r²SCAN run on In₂SbP in P4̄m2 finished: volume of the conventional unit cell = 120.9 Å³, number of formula units Z = 1
HSE12 run on Ta₄NbMo₂ in Cmmm finished: volume of the conventional unit cell = 247.6 Å³, number of atoms in the cell = 14
GGA-PBEsol run on NaMg₂ in Cmcm finished: volume of the conventional unit cell = 305.4 Å³, number of formula units Z = 4
PET-MAD-S 1.6 (machine-learned potential) run on NbRu2Ti in Fm-3m finished: volume of the conventional unit cell = 245.7 Å³, number of atoms in the cell = 16